Computed values

crystal  space group  system  functional  remark  result
ScMgRu4Ga2  P4/mmm  -  DFT-r2SCAN  -  ⟨q_Bader⟩(Sc) 1.50 e; ⟨q_Bader⟩(Mg) 1.58 e; ⟨q_Bader⟩(Ru) -0.90 e; ⟨q_Bader⟩(Ga) 0.25 e
Ba2PdF6(111) [Cmce] with an Au(100) [Fm-3m] overlayer, lattice match 2  -  -  r2SCAN+rVV10  this method failed a lab check: work of separation  W_sep 0.321 J m-2
AlRhRuSc  F-43m  -  DFT-r2SCAN  -  optical absorption per unit volume of a small spherical particle in water between 400 and 700 nm 16 μm²/μm³; optical absorption per unit volume of a small spherical particle in water between 700 and 1350 nm 8.1 μm²/μm³
NbGd3O7  C2221  -  DFT-r2SCAN  -  shear elastic modulus 78.8 GPa; Young's modulus 199 GPa; Poisson coefficient 0.27; density 7.40 g/cm3; bulk modulus (K) 136 GPa; elastic anisotropy (universal index) 0.34
V2AlGaO6  R3  -  DFT-HSE06  -  computed direct band gap 2.92 eV
T2-MgAl2C2  P-3m1  C vacancy  r2SCAN with HSE06 band edges  -  0–0 transition energy for hole capture starting from charge state +1 1.70 eV; Franck–Condon shift for hole capture at charge +1 0.48 eV; mean phonon energy Eph for capture of a hole by the +1 charge state 55 meV; HR factor S, lower limit (h⁺ capture, charge state +1) 8.8; classical energy barrier for hole capture by multiphonon emission at charge +1 0.76 eV; luminescence band maximum for radiative capture of a hole by the defect with charge +1 1.21 eV
Au2LaSr  Fm-3m  -  DFT-r2SCAN  -  CIE L* 80; colour parameter a* -1; b* value 38; chroma C* 38
ZnMg5Te6  P-31m  uniaxially strained by -2% along [0001]  SG4  -  lowest zone-center optical phonon frequency (negative if imaginary) 46.17 cm⁻¹
GaN(110) [F-43m] with a Si3N4(10-10) [P31c] overlayer  -  -  r2SCAN+rVV10  -  W_sep 2.79 J m-2; minimum interfacial distance 1.71 Å; interfacial dipole energy -0.52 eV
ThLa4SbTe4  I4/m  spin-orbit: if heavy  derived from Eliashberg theory (on r2SCAN's linear response, with PBEsol's spin-orbit correction)  -  pair-breaking current density in the absence of defects 1.44 MA/cm²
ScCoSiC  Pmc21  -  r2SCAN+rVV10  -  ΔEf -0.15 eV per atom
HfNbSeSTe2  P3m1  2 + 2 superlattice  r2SCAN+rVV10  -  cell volume per atom 25.5 A^3/atom